r2SCAN + SOC predicts that holes in Zn2BeO3 in Imm2 has a S at carrier concentration 1e+18 cm⁻³ and T = 300 K of 598 uV/K, a S at carrier concentration 1e+19 cm⁻³ and T = 300 K of 400 uV/K, a S at carrier concentration 1e+20 cm⁻³ and T = 300 K of 213 uV/K and a S at carrier concentration 1e+21 cm⁻³ and T = 300 K of 72 uV/K.
HSE06 gives Si on N's site next to interstitial O in β-Si3N4 in P63/m (remark: Si_N–O_i can rearrange into a lower defect) a trap level E_t − E_v (−/3−) of 4.87 eV and a trap depth E_c − E_t (−/3−) of 0.91 eV.
HSE06 predicts that an interstitial Ni atom (Ni_i) in a-In0.4O0.6 (mean over sites) (remark: this method failed its lab check; a learned potential made the glass) has a trap level E_t − E_v (3+/2+) of 0.84 eV and a trap depth E_c − E_t (3+/2+) of 1.28 eV.
r²SCAN predicts that InDy2Ge2 in No. 127 has a ΔH_f of -0.81 eV atom⁻¹.
HSE06 predicts that Rb2CaSiO4 in I-4 has a net magnetization of 0.00 μB per atom.
r2SCAN + SOC gives Co9CaSi4 in No. 140 a magnetization due to electron spin of 0.63 T.
r2SCAN+rVV10 predicts that PtNi2Rb2Se4 in No. 69 has a density of states effective mass for electrons of 3.4 m₀, an effective DOS N_c (T = 300 K) of 1.6e+20 cm⁻³, a CB1–CB2 separation of 0.38 eV, an effective mass of holes of 1.7 m₀, a valence-band density-of-states effective mass of 4.0 m₀ and an effective valence band density of states (300 K) of 2e+20 cm⁻³.
PBEsol+U predicts that Al2AuCuS4 in No. 82 has a volume of 19.2 Å³/atom.
AK13 gives Hf2Mg2SrO7 in No. 139 a ⟨ε_∞⟩ of 3.594, a long-wavelength refractive index n_∞ averaged over polarisation directions of 1.896 and a n_e − n_o of -0.050.
HSE06 predicts that the complex formed by Zr-site Ti and O-site C (Ti_Zr–C_O) in m-ZrO2 (remark: the host may rearrange around C_O–Ti_Zr(+6); C_O–Ti_Zr(+6) may not be converged; C_O(+6) may not be converged; the host may rearrange around Ti_Zr(+2)) has an E_b (Fermi level at the host's own trapped hole's level, energy released on pairing) of 0.45 eV.
r2SCAN+rVV10 gives C5H9N2O8Sm in No. 20 a density ρ of 2.35 g/cc.
r²SCAN gives Zn9Rh2Sr3 in No. 71 an interband part of Im ε(ω) at a photon energy of 3 eV of 8.6 and an interband part of Im ε(ω) at a photon energy of 5 eV of 4.1.
PBEsol predicts that BiNa2SbSe4 in No. 10 has a conduction-band effective mass of 0.16 m₀.
r2SCAN+U gives VNiSbO6 in No. 163 a main component V_zz of the EFG tensor at O of -6.23 ×10²¹ V/m², an electric field gradient asymmetry η at the oxygen nucleus of 0.76, an O NQCC (absolute value) of 3.85 MHz and a maximum oxygen nuclear quadrupole resonance (NQR) frequency of 1.06 MHz.
r2SCAN+U gives URbCl4 in No. 15 an unsigned on-site spin magnetic moment (U, w/ SOC) of 2.51 μB and a total spin magnetization with SOC of 2.91 μB per formula unit.
r2SCAN+rVV10 with HSE06 band edges predicts that GaN(0001)A (P63mc) with a HfB2(0001) (P6/mmm) overlayer, coincidence cell 3 (remark: this method failed a lab check: a barrier's change between two metals on one substrate) has an n-SBH of 1.33 eV and a p-SBH of 1.87 eV.
r²SCAN predicts that In3Zr3Sc2 in No. 47 has a Sc 3d PDOS at E_F (states/eV/Sc atom) of 0.93, a Zr 4d PDOS at E_F (states/eV/Zr atom) of 1.13, an In 5s PDOS at E_F (states/eV/In atom) of 0.017 and an In 5p PDOS at E_F (states/eV/In atom) of 0.30.
r2SCAN+rVV10 with HSE06 band edges predicts that P63mc GaN(10-10) on C2/m AlNbO4(001) has a hole barrier from GaN into AlNbO4 of 2.30 eV and an electron barrier from AlNbO4 into GaN of 0.386 eV.
r²SCAN gives Au4Mg2Ca3 in No. 12 a spectral extent of optical hyperbolicity of 0.00 eV and a ⟨ε_2^inter⟩ (800–2500 nm) of 35.
r2SCAN+rVV10 gives MgSe(100) (Fm-3m) covered by PbZrO3(001) (Pbam) a work of separation W_sep of 0.827 J/m², a shortest film–substrate distance of 2.12 Å and a potential step due to the interface dipole of -1.02 eV.
r²SCAN gives Pt3PdSr2Ge4 in No. 115 an interband part of Im ε(ω) at a photon energy of 0.5 eV of 52, an interband part of Im ε(ω) at a photon energy of 0.75 eV of 50, an interband part of Im ε(ω) at a photon energy of 1 eV of 48, an interband part of Im ε(ω) at a photon energy of 1.25 eV of 27, an interband part of Im ε(ω) at a photon energy of 1.5 eV of 23 and an interband part of Im ε(ω) at a photon energy of 2 eV of 12.
r2SCAN+rVV10 predicts that TaRuTe4 in Pmn21 has a single-crystal elastic constant C44 of 5.6 GPa, a single-crystal elastic constant C55 of 21.5 GPa and a single-crystal elastic constant C66 of 29.9 GPa.
r²SCAN gives Ru2Mn6C in No. 139 a net magnetization of 0.66 μB per atom.
r2SCAN+rVV10 predicts that K2CuNbS4 in Fddd has a n(K 3p) per atom summed over filled states of 6.0, a mean energy of the filled potassium 3p states measured from the valence band edge of -13.91 eV, a n(Cu 3d) per atom summed over filled states of 9.6, a mean energy of the filled copper 3d states measured from the valence band edge of -2.34 eV, a n(Nb 4d) per atom summed over filled states of 4.0 and a n(S 3p) per atom summed over filled states of 4.8.